{"compound": "orthorhombic NaLi2BiO4", "space_group": "Fmmm, no. 69", "method": "DFT (PBEsol)", "remark": "doubtful: it relaxed to a cell whose proportions differ from the given one's by over 8%", "unit cell volume (32 atoms) [Å³]": 346.7}
{"compound": "monoclinic ordered Ge0.5Si2.5N4", "space_group": "Pm, no. 6", "method": "DFT (PBEsol)", "unit cell volume [Å³]": 150.8, "number of atoms in the cell": 14}
{"compound": "C54 NbSi2", "space_group": "Fddd, no. 70", "method": "DFT (PBEsol)", "unit cell volume (24 atoms) [Å³]": 346.3}
{"compound": "orthorhombic Ti2ZnO", "space_group": "Cmcm, no. 63", "method": "DFT (PBEsol)", "volume of the unit cell [Å³]": 196.0, "number of atoms in the cell": 16}